1. Ni4GeB in C2/c: r2SCAN volume 10.3 Å³/atom
2. ScPS4 in P-1, XPS S 2p signal, reference: 2H-TaS2, in space group 194: r2SCAN binding energy from the valence band top 160.96 eV, binding energy shift 0.15 eV, initial state part of the shift -0.65 eV, screening part of the shift 0.81 eV
3. GaSb0.6875As0.3125/Al0.6875In0.3125As heterostructure (substrate: In0.35Ga0.65As(001)): HSE06 + SOC electron barrier from the first layer into the second 0.135 eV, hole barrier from the first layer into the second 1.04 eV, calculated first layer's gap 0.702 eV, calculated second layer's gap 1.87 eV
4. amorphous C84H11Si5 at 2.723 g/cm³: r²SCAN+rVV10 (remark: a learned potential made the glass) harmonic heat capacity (100 K) 0.104 J/(g K), harmonic heat capacity (150 K) 0.242 J/(g K), harmonic heat capacity (200 K) 0.405 J/(g K), harmonic heat capacity (250 K) 0.575 J/(g K), harmonic heat capacity (300 K) 0.741 J/(g K), harmonic heat capacity (400 K) 1.03 J/(g K)
5. LaCuS2 in P3m1, at 3 GPa: r2SCAN lowest optical phonon at the zone centre (negative if imaginary) 71.09 cm⁻¹, mean electronic relative permittivity 7.807, long-wavelength refractive index (mean over directions) 2.794, birefringence (extraordinary less ordinary index) 0.002
6. Sc4Ni5Mg10O21 in C2/c: r²SCAN+U magnetic moment 0.00 μB/atom
7. Sc6Ge2Te3Se in C2/m: r2SCAN unscreened plasma energy of free electrons 3.28 eV, least unscreened plasma energy over polarisations 2.61 eV, lowest plasmon 16.74 eV, sunlight absorbed by an opaque piece 60 %, daylight through a 10 nm film 39 %, width of hyperbolic range 0.06 eV
8. UYLaO6 in P-31c: r2SCAN field gradient Vzz (U) 39.9 ×10²¹ V/m², field gradient's asymmetry (U) 0.00, field gradient Vzz (O) 1.31 ×10²¹ V/m², field gradient's asymmetry (O) 0.43, quadrupole coupling size (O) 0.812 MHz, highest NQR line (O) 0.235 MHz
9. Ca3SeS2 in P-3m1, holes: HSE06 + SOC Seebeck coefficient at 600 K (doping 1e+18 per cm³) 573 μV/K, Seebeck coefficient at 600 K (doping 1e+19 per cm³) 377 μV/K, Seebeck coefficient at 600 K (doping 1e+20 per cm³) 200 μV/K, Seebeck coefficient at 600 K (doping 1e+21 per cm³) 77 μV/K
10. CaMg6ZnO8 in P4/mmm, at 600 K: r2SCAN lattice thermal conductivity within one 100 nm grain (a) 3.8 W/(m K), lattice thermal conductivity within one 100 nm grain (b) 3.8 W/(m K), lattice thermal conductivity within one 100 nm grain (c) 3.0 W/(m K)
11. PdNiO3 in R-3: r²SCAN+U and HSE06 highest polar longitudinal frequency 652 cm-1
12. Ag2ZrHf3 in P4mm: r2SCAN absorption of a small sphere in water (400 to 700 nm) 12 μm²/μm³, absorption of a small sphere in water (700 to 1350 nm) 4.6 μm²/μm³